DFT results

formula; symmetry; case; functional; remark; result
Sr3Pd2P4; C2/m, no. 12; -; r2SCAN; -; "interband contribution to ε_2 at 3 eV 10; interband contribution to ε_2 at 5 eV 5.6"
Rb3ScAs2; Ibam, no. 72; -; r2SCAN+rVV10; -; "G 9.6 GPa; modulus of elasticity 24.7 GPa; Poisson's coefficient ν 0.28; calculated density 3.44 g/cm³; K 18.4 GPa; universal anisotropy index (5G_V/G_R + K_V/K_R − 6) 0.46"
ZrCuGeAs; P4/nmm; -; r2SCAN; -; "4d-projected local density of states at the Fermi level per eV per zirconium atom 0.27; 3d-projected local density of states at the Fermi level per eV per copper atom 0.032; 4s-projected local density of states at the Fermi level per eV per germanium atom 0.019; 4p-projected local density of states at the Fermi level per eV per germanium atom 0.10; 4s-projected local density of states at the Fermi level per eV per arsenic atom 0.003; 4p-projected local density of states at the Fermi level per eV per arsenic atom 0.077"
Ba3Al2P4; Pnma, no. 62; -; r2SCAN+rVV10; -; "elastic stiffness constant C11 81.8 GPa; elastic stiffness constant C12 25.7 GPa; elastic stiffness constant C13 32.0 GPa; elastic stiffness constant C22 82.7 GPa; elastic stiffness constant C23 27.9 GPa; elastic stiffness constant C33 91.8 GPa"
BIT; Pc, no. 7; Cl_O center, position 2a, x/a = 0.22, y/b = 0.3, z/c = 0.19; r2SCAN with HSE06 band edges; further charges may be stable; ZPL for capture of a valence-band hole (initial charge state 0) 3.27 eV
AgCo2S4; Fd-3m, no. 227; Ag/Co site exchange, charge: 0; r2SCAN; -; formation energy of a close antisite pair 1.19 eV
Hf2S3; C2/m, no. 12; -; r2SCAN; -; bulk modulus K 91 GPa
HfNbB3(111); Cmcm, no. 63; -; r2SCAN; -; surface energy per unit area 3.12 J m-2